DFT results

| formula | space group | functional | result |
|---|---|---|---|
| ZnInAlSe4 | I-4 | r2SCAN+rVV10 and r2SCAN | electron Fröhlich coupling constant 0.522; conduction-band polaron binding energy 15 meV; conduction-band polaron mass 0.20 m0; Frohlich coupling strength for holes 1.01; stabilisation energy of the hole polaron 29 meV |
| TiAuGa | F-43m | DFT (r2SCAN) | electron Fröhlich coupling constant 0.127; conduction-band polaron binding energy 3.8 meV; conduction-band polaron mass 0.85 m0; Frohlich coupling strength for holes 0.204; stabilisation energy of the hole polaron 6.1 meV; average energy of the polar longitudinal-optic modes 30 meV |